First-principles data

- TiSi₃C₄ in P3m1, uniaxially strained by +2.4% along [0001]: PET-OMAD-S (machine-learned potential) κl,avg (300 K) 129.4 W m⁻¹ K⁻¹, lattice thermal conductivity perpendicular to the c axis at room temperature 166.8 W m⁻¹ K⁻¹, κL along the c axis at room temperature 54.83 W m⁻¹ K⁻¹, lattice thermal conductivity (κxx + κyy + κzz)/3 at room temperature with one isotope per element 144.5 W m⁻¹ K⁻¹